DFT results

When the thallium aluminum hydride Tl<sub>2</sub>AlH<sub>5</sub> in P4/mmm, no. 123 is calculated with LDA, the unit-cell volume is 112.6 Å³ and the number of atoms in the cell is 8.

We ran r²SCAN on Ca3Ni2O6 in R-3c and found that its cell volume V (hexagonal axes, Z = 6) is 742.4 Å³.

We ran r²SCAN on Mg2Co2Si in P4/mbm and found that its volume of the unit cell (Z = 2) is 142.8 Å³.

We ran r²SCAN on the palladium boride Pd<sub>2</sub>B in P-3m1, no. 164 and found that its unit cell volume (Z = 1) is 38.37 Å³ and its volume per atom is 12.79 Å³.